First-principles data

r2SCAN+rVV10 predicts that PtSiS3 (Pmma) has a conventional cell volume of 206.1 Å³ and a number of formula units Z of 2. DFT-PBE gives B2 RuGa a conventional cell volume of 28.07 Å³ and a number of formula units Z of 1. DFT-r2SCAN predicts that PbWO4 (I41/amd) has a conventional cell volume of 417.1 Å³, a number of atoms in the cell of 24 and a volume per atom of 17.38 Å³. DFT-r2SCAN gives BaPbZr2O6 (P4/mmm) a conventional cell volume (10 atoms) of 146.3 Å³. DFT-r2SCAN predicts that NaLiCuOF2 (P1) has a conventional cell volume of 746.6 Å³ and a number of formula units Z of 12. BEEF-vdW gives Rb2CaZnF6 (Fm-3m) a conventional cell volume of 679.1 Å³, a number of atoms in the cell of 40 and a volume per atom of 16.98 Å³. PET-MAD-S 1.6 (machine-learned potential) gives Co3NiSi4 (R3) a conventional cell volume (hexagonal axes) of 254.1 Å³ and a number of formula units Z of 3. DFT (LDA) predicts that ScTeSe (Cm) has a conventional cell volume of 274.5 Å³ and a number of formula units Z of 4. PET-OMAD-S (machine-learned potential) gives Ca2Mg2AsSe2Cl (Imm2) a conventional cell volume (Z = 2) of 366.6 Å³ and a volume per atom of 22.91 Å³. DFT-r2SCAN predicts that CaAg2Sn2 (Fmmm) has a conventional cell volume (Z = 4) of 489.7 Å³. MACE-MPA-0 (machine-learned potential) predicts that GeTaO3 (C2) has a conventional cell volume (Z = 4) of 331.3 Å³. DFT-PBE predicts that Cs2HgTe (Fm-3m) has a conventional cell volume of 757.1 Å³, a number of atoms in the cell of 16 and a volume per atom of 47.32 Å³. SCAN+rVV10 gives InAlPSb (Pmm2) a conventional cell volume of 213.7 Å³ and a number of formula units Z of 2. DFT-r2SCAN gives Ca6GaAl (I4/mmm) a conventional cell volume of 539.8 Å³ and a number of atoms in the cell of 16. DFT-PBE predicts that NiAl3 (Imm2) has a conventional cell volume (8 atoms) of 117.4 Å³. PET-OMat-S (machine-learned potential) predicts that YScIn2N4 (P4/mmm) has a conventional cell volume (Z = 1) of 105.7 Å³ and a volume per atom of 13.22 Å³. DFT (LDA) gives TaNbVN3 (P3m1) a conventional cell volume of 58.27 Å³ and a number of atoms in the cell of 6. DFT-r2SCAN predicts that Sn7Si2C3 (P3m1) has a conventional cell volume (Z = 1) of 260.2 Å³ and a volume per atom of 21.69 Å³. DFT-r2SCAN predicts that SmMn4Co8 (I4/mmm) has a conventional cell volume (26 atoms) of 344.5 Å³. r2SCAN+D3(BJ)-ATM predicts that CuAlSe2 (R3m) has a conventional cell volume (hexagonal axes) of 258.6 Å³, a number of atoms in the cell of 12 and a volume per atom of 21.55 Å³. r2SCAN+rVV10 gives Si4B30As4P (P-1) a conventional cell volume of 809.6 Å³ and a number of formula units Z of 2. DFT-PBEsol predicts that AuAlS2 (I-42d) has a conventional cell volume (16 atoms) of 326.6 Å³ and a volume per atom of 20.41 Å³. r2SCAN+rVV10 gives YFeBr (P-3m1) a conventional cell volume of 141.4 Å³ and a number of formula units Z of 2. rigid-ion Morse (force field) predicts that Ba2SrZrSn2O9 (P3m1) has a conventional cell volume of 211.7 Å³ and a number of formula units Z of 1. PET-OMat-S (machine-learned potential) predicts that CoCuAl2 (P4/mmm) has a conventional cell volume of 49.76 Å³ and a number of atoms in the cell of 4. LAK gives NdPt2 (Fd-3m) a conventional cell volume (Z = 8) of 486.5 Å³. Stillinger-Weber (force field) predicts that Cd4SSe2Te (Amm2) has a conventional cell volume of 454.6 Å³ and a number of atoms in the cell of 16. DFT-r2SCAN predicts that Pd2SnS3 (P-3m1) has a conventional cell volume of 232.6 Å³ and a number of formula units Z of 2. DFT-r2SCAN gives TlBiTe2 (R-3m) a conventional cell volume (hexagonal axes) of 428.2 Å³ and a number of formula units Z of 3. r2SCAN+U+rVV10 predicts that CsFeH3CP2O10 (P21/c) has a conventional cell volume of 916.6 Å³, a number of formula units Z of 4 and a volume per atom of 12.73 Å³. DFT-r2SCAN gives GdAgAu (Imm2) a conventional cell volume of 264.2 Å³ and a number of formula units Z of 4. DFT (LDA) gives BaSnO3 (R-3m) a conventional cell volume (hexagonal axes) of 669.6 Å³, a number of atoms in the cell of 45 and a volume per atom of 14.88 Å³.